Computed values

Formula, Symmetry, Functional, Remark, Result
NiSn2Te3, "P4/mmm, no. 123", r2SCAN+rVV10, the magnetic order is undecided, total magnetic moment 0.00 μB/formula unit
Ba2YNpO6, "C2/m, no. 12", r2SCAN+U, -, total spin moment 0.00 μB per formula unit
monoclinic cadmium orthotellurate, -, r²SCAN, -, total magnetic moment 0.00 μB per formula unit
Al5Ti3O13, "P-1, no. 2", BEEF-vdW, the magnetic order is undecided, magnetic moment per formula unit 0.00 μB
barium polonide, "Fm-3m, no. 225", HSE06, -, total magnetic moment per formula unit 0.00 μB
InVO4, Cmcm, r2SCAN+rVV10, -, total magnetic moment 0.00 μB/formula unit
Ba3Cu2O5, "Immm, no. 71", r²SCAN, -, total spin moment 0.00 μB/formula unit
lithium tetrafluoroborate, "I-42m, no. 121", r²SCAN, -, magnetic moment per formula unit 0.00 μB